formula, space group, theory, Sommerfeld constant [mJ/(mol K²)]
TaW₂MoP₄, C2, PBEsol+DMFT, 10.200
VCo₃Al₂, P4/mmm, PBEsol+DMFT, 33.768